Simulation summary

We ran r²SCAN+U+rVV10 shifted to the HSE06 gap on K2MnBr6 [P21/c] and found that its index of refraction at 589 nm for light polarized 60° from the c-axis is 1.32, its refractive index at 589 nm for light polarized at 25° to a is 1.14 and its index of refraction along b at a wavelength of 589 nm is 1.20.

We ran r²SCAN+rVV10 shifted to the HSE06 gap on C12H10Li2N4O10 [#11] and found that its refractive index at 589 nm for light polarized at 27° to a is 1.49, its index of refraction at 589 nm for light polarized 17° from the c-axis is 1.86 and its index of refraction along b at a wavelength of 589 nm is 1.96.

We ran r²SCAN+rVV10 shifted to the HSE06 gap on Bi2Hg3S2Cl8 [#12] and found that its refractive index at 589 nm for light polarized nearly perpendicular to the ab plane is 2.24, its index of refraction along b at a wavelength of 589 nm is 2.33 and its refractive index at 589 nm for light polarized at 3° to a is 2.34.

We ran r²SCAN shifted to the HSE06 gap on Y6MgSn2S14 [P3] and found that its ordinary-ray index of refraction at a wavelength of 589 nm is 2.66 and its refractive index n in the crystallographic c direction at λ = 589 nm is 2.75.

When C13H13ClN2OS [P-1] is calculated with r²SCAN+rVV10 shifted to the HSE06 gap, the index of refraction at 589 nm for light polarized 35° from the c-axis is 1.72, the refractive index n at 48° from [010] (λ = 589 nm) is 1.79 and the refractive index at 589 nm for light polarized at 16° to a is 2.11.

When Ni3Ti3Te2O16 [Cm] is calculated with r²SCAN+U shifted to the HSE06 gap, the index of refraction at 589 nm for light polarized 24° from the c-axis is 2.22, the refractive index at 589 nm for light polarized at 25° to a is 2.63 and the index of refraction along b at a wavelength of 589 nm is 2.76.

When Mn3F10 [#2] is calculated with r²SCAN+U shifted to the HSE06 gap, the refractive index n at 26° from [010] (λ = 589 nm) is 1.62, the refractive index at 589 nm for light polarized at 12° to a is 1.75 and the index of refraction at 589 nm for light polarized 20° from the c-axis is 2.07.

We ran r²SCAN shifted to the HSE06 gap on Rb2BeSiO4 [Fddd] and found that its refractive index along the a axis at 589 nm is 1.58, its index of refraction along b at a wavelength of 589 nm is 1.58 and its refractive index n in the crystallographic c direction at λ = 589 nm is 1.57.

We ran r²SCAN shifted to the HSE06 gap on PbCd2NpO6 [#146] and found that its ordinary-ray index of refraction at a wavelength of 589 nm is 2.48 and its refractive index n in the crystallographic c direction at λ = 589 nm is 2.46.

When C11H15ClN2O3S [#2] is calculated with r²SCAN+rVV10 shifted to the HSE06 gap, the refractive index n at 35° from [010] (λ = 589 nm) is 1.59, the refractive index at 589 nm for light polarized at 48° to a is 1.80 and the refractive index at 589 nm for light polarized at 43° to a is 1.89.

We ran r²SCAN shifted to the HSE06 gap on LiNbO3 [Pbcm] and found that its refractive index along the a axis at 589 nm is 2.29, its index of refraction along b at a wavelength of 589 nm is 2.26 and its refractive index n in the crystallographic c direction at λ = 589 nm is 2.31. Experiment gives LiNbO3 (R3c) a refractive index of 2.2 (along c, typical value). Experiment gives LiNbO3 (trigonal, R3c) a refractive index of 2.29 (single crystal, at 589 nm, in the basal plane).

We ran r²SCAN+rVV10 shifted to the HSE06 gap on K4CuAgAs2 [C2/m] and found that its index of refraction along b at a wavelength of 589 nm is 2.58, its RI (589 nm, ⊥ bc plane) is 3.13 and its refractive index n in the crystallographic c direction at λ = 589 nm is 3.43.